DFT results

compound	symmetry	theory	result	measured
sodium sulphate (Na2SO4)	I-4	r²SCAN	density 2.38 g/cm³; energy above competing phases 85 meV/atom; cohesive energy 4.24 eV/atom	Na2SO4 (Fddd): cohesive energy 4.26 eV per atom (enthalpy of atomisation at 298.15 K); Na2SO4 (thenardite, Fddd): density 2.7 g/cm³ (specific gravity)
SmMg3CuCd	Cmmm	r²SCAN	density 5.04 g/cm³; energy above competing phases 47 meV/atom; states at Fermi level 0.48 per eV per atom	-